DFT results

MgZrTi3S8 in R-3m, rhombohedral; DFT (r2SCAN); elastic constant (C11): 136 GPa; elastic constant (C12): 26.5 GPa; elastic constant (C13): 25.6 GPa; elastic constant (C33): 67.6 GPa; elastic constant (C44): 25.0 GPa; elastic constant (C14): -6.6 GPa